Task: estimate the r2SCAN+rVV10 result for LiCu5Br6 (space group P3m1, #156).
Answer: E(VB) − E(VB−1) 0.00 eV

Task: estimate the r2SCAN+rVV10 result for Na2Pt(OH)6 (space group P-3, #147).
Answer: E(VB) − E(VB−1) 0.22 eV

Q: What does r2SCAN+rVV10 give for LaPTe (space group Pnma, #62)?
A: The E(VB) − E(VB−1) is 0.00 eV.

Q: What does DFT (r2SCAN) give for langasite-type La3Ga5HfO14?
A: The E(VB) − E(VB−1) is 0.00 eV.

Q: What does r2SCAN+rVV10 give for Cs2CuScCl6 (space group Fm-3m, #225)?
A: The E(VB) − E(VB−1) is 0.00 eV.

Task: estimate the DFT (r2SCAN) result for K2LiNbO4 (space group P21/c).
Answer: E(VB) − E(VB−1) 0.00 eV

Q: What does DFT (r2SCAN) give for NaAgPdF6 (space group P-31c, #163)?
A: The E(VB) − E(VB−1) is 0.00 eV.

Task: estimate the DFT (r2SCAN) result for Na2MgGeCl6 (space group R3).
Answer: E(VB) − E(VB−1) 0.97 eV